DFT results

Formula  Space group  Case  Method  Remark  Result
Pd4Pt4Te  #139  -  r²SCAN  -  intensity reflection coefficient at 450 nm 64 %; intensity reflection coefficient at 550 nm 69 %; intensity reflection coefficient at 633 nm 73 %; intensity reflection coefficient at 650 nm 73 %
CoPtGe2  #11  -  r²SCAN  -  C46 -16.8 GPa
FeNi3Ge  #15  -  r²SCAN  -  closest Ni–Ge contact distance 2.42 Å; closest Fe–Ni contact distance 2.43 Å
β-Ga2O3  C2/m  Ca on Ga's site next to interstitial Ga  r²SCAN  -  metastable E(1+/0) - E_VBM 2.83 eV
MgZnO2  P4/mmm  -  PBEsol+D3(BJ)  -  average volume per atom 9 Å3/atom
rhombohedral perovskite lanthanum aluminate  -  N-on-O substitution neighboring a Sr-on-La substitution  HSE06  -  total spin moment for q = +3 1 μ_B; total spin moment for q = +2 0 μ_B; total spin moment for q = -1 1 μ_B; total spin moment for q = -2 0 μ_B
ordered In0.25Ga0.75Sb  #215  -  r2SCAN+rVV10  -  average volume per atom 30 Å3/atom
Rb3Pr2SmO6  #12  -  r²SCAN  -  average electron effective mass 0.62 m0
GeZrO3  #160  -  r²SCAN  -  average volume per atom 14 Å3/atom
ordered AlP0.75As0.25  #115  -1.6% [100] uniaxial strain  OFR2  -  total energy per atom referenced to zero strain 2.206 meV/atom; uniaxial stress (tension positive) -2.033 GPa
SiCN2  #31  (001) plane strained biaxially by +3%, remaining dimensions unchanged  PBEsol  -  lowest optical-branch frequency at the BZ center (negative for an imaginary mode) 121.4 cm⁻¹; mean high-frequency relative permittivity 5.792; directionally averaged long-wavelength refractive index 2.407
Ti3Mo2Pt  P4/mmm  -  HSE06  without LO-TO splitting  highest Γ-point phonon frequency 300 cm⁻¹
magnesium imide  #175  Mg self-interstitial  HSE06  -  E(2+/1+) - E_VBM 2.13 eV; E_CBM - E(2+/1+) 1.38 eV; E(1+/0) - E_VBM 2.25 eV; donor ionization energy (1+/0) 1.26 eV
ordered Mg0.75Cd0.25O  #8  -  HSE06  -  ΔEf -2.3 eV atom⁻¹
Sr2B2S5  #1  -  r2SCAN+rVV10  -  average volume per atom 25 Å3/atom
TiTaNiPd  P4mm  -  r²SCAN  -  volume-normalized absorption cross section of a small nanosphere in water (400–700 nm) 12 μm²/μm³; volume-normalized absorption cross section of a small nanosphere in water (700–1350 nm) 4.2 μm²/μm³